Computed values

[r2SCAN with HSE06 band edges] ScCo on a SiGe(100) substrate (remark: this method failed its lab check): n-type barrier height = 0.34 eV, p-type barrier height = 0.70 eV
[r2SCAN+U] MnFeIn2O6 (space group P31m) (remark: the magnetic order is undecided): largest local moment = 3.91 μB, spontaneous magnetization = 0.03 T, lowest energy among non-FM spin configurations, referenced to FM = -93 meV per magnetic atom
[r2SCAN+rVV10] La3AuSnSe7 (space group P6_3): G-modulus = 28.8 GPa, Young modulus = 73.9 GPa, Poisson's ratio (μ) = 0.28, mass per unit volume = 6.71 g/cm³, B = 57.0 GPa, universal anisotropic index = 0.10
[r2SCAN+rVV10] FrCuCmS3 (space group Cmcm): absolute local spin moment on Cu including SOC = 0.28 μB, absolute local spin moment on curium including SOC = 6.34 μB, absolute local spin moment on S including SOC = 0.13 μB, total ms (with SOC) = 5.84 μB per formula unit